Computed values

Formula, Space group, System, Functional, Remark, Result
Cr5Al2C3, R-3m, -, r2SCAN meta-GGA, -, net magnetic moment 0.00 μB per atom
Y-Ru-Zn compound Y3Ru2Zn, No. 123, -, DFT (PBEsol), -, volume 19.9 Å³ per atom
ordered Ba0.5Ca0.5Ga2, No. 71, -, r2SCAN meta-GGA, -, "electrons per atom (filled shells, Ba 5p) 5.9; band centre from the Fermi level (filled shells, Ba 5p) -13.36 eV; electrons per atom (filled shells, Ga 4s) 1.1; band centre from the Fermi level (filled shells, Ga 4s) -6.37 eV; electrons per atom (filled shells, Ga 4p) 2.6; band centre from the Fermi level (filled shells, Ga 4p) -2.17 eV"
Mg2Cr3TiS8 (magnesium chromium titanium sulfide), No. 166, T = 300 K, r2SCAN meta-GGA, -, lattice thermal conductivity (a) 13 W/(m K); lattice thermal conductivity (b) 13 W/(m K); lattice thermal conductivity (c) 13 W/(m K)
K3OsN3 (potassium osmium nitride), No. 63, -, r2SCAN meta-GGA, -, energy above hull 0.0 meV/atom; cohesive energy 3.87 eV/atom; density 3.82 g/cm³; formation energy with spin-orbit coupling -0.288 eV/atom
Zr-Ag-Al compound Zr2AgAl3, No. 166, -, DFT (PBEsol), -, lowest optical phonon at the zone centre (negative if imaginary) 113.6 cm⁻¹; resistivity from phonons at 300 K (in the basal plane) 47.89 μΩ cm; resistivity from phonons at 300 K (along c) 43.74 μΩ cm; electrons' mean free path at 300 K 4.927 nm
iron thiogallate, No. 121, T = 600 K, r2SCAN meta-GGA, -, lattice thermal conductivity (a) 7.7 W/(m K); lattice thermal conductivity (b) 7.7 W/(m K); lattice thermal conductivity (c) 6.7 W/(m K)
RbPuBr6 (rubidium plutonium bromide), No. 12, -, r2SCAN+rVV10, -, distance to the next valence band of its spin 0.19 eV
Bi2TiO5 (bismuth titanium oxide), No. 36, -, r2SCAN meta-GGA, signs depend on the cell's orientation, ions' part of the Pockels coefficient (r42) 5.38 pm/V; ions' part of the Pockels coefficient (r23) 4.58 pm/V; ions' part of the Pockels coefficient (r13) -1.23 pm/V; ions' part of the Pockels coefficient (r51) 0.44 pm/V; ions' part of the Pockels coefficient (r33) 0.15 pm/V
Mn2Si (manganese silicide), No. 62, -, r2SCAN meta-GGA, -, net magnetic moment 1.82 μB per atom
KMnSn2Cl8 (potassium manganese tin chloride), No. 2, -, r2SCAN+U+rVV10, -, effective density of valence states at 300 K 5.7e+19 per cm³; distance to the next valence band of its spin 0.24 eV; distance to the valence top of the other spin 0.00 eV
Tl2PbVCl6 (thallium lead vanadium chloride), No. 2, -, r2SCAN+U+rVV10, -, electron mass (at 6° from [111]) 0.86 m_e; electron mass (at 19° from the normal to the ac plane) 0.96 m_e; electron mass (at 8° from [10−1]) 2.3 m_e
Zr-Cu-Ga compound Zr4CuGa, No. 97, -, HISS, -, density of states within about 0.2 eV of the Fermi level 0.632 states/eV per atom
Zr-Pd-Zn compound Zr4PdZn3, No. 123, -, r2SCAN meta-GGA, "metallic, and in good metals electrons carry most of the heat", bulk over shear modulus 3.07; longitudinal sound speed 4.79 km/s; transverse sound speed 2.28 km/s; mean sound speed 2.57 km/s; Debye temperature 290 K; minimum lattice thermal conductivity 0.75 W/(m K)
Pd-Pt-Zn compound PdPt3Zn7, No. 63, -, r2SCAN meta-GGA, -, field gradient Vzz (Pd) -4.35 ×10²¹ V/m²; field gradient's asymmetry (Pd) 0.73; quadrupole coupling size (Pd) 69.4 MHz; highest NQR line (Pd) 19.2 MHz
Ti-Pd compound Ti3Pd5, No. 123, (110) slab, r2SCAN meta-GGA, -, work function 4.34 eV